Computed values

anti-CdCl2-type dicesium oxide was studied in DFT (r2SCAN), where its cell volume V (hexagonal axes, Z = 3) equals 309.5 Å³.
Within DFT (PBEsol), aluminium orthovanadate (AlVO4) (P2/c, No. 13) is found to have a cell volume V (12 atoms) of 109.2 Å³ and a volume per atom of 9.100 Å³.